DFT results

1. ZrMoN2 (P-3m1, #164): r²SCAN cell volume V 44.44 Å³, number of atoms in the cell 4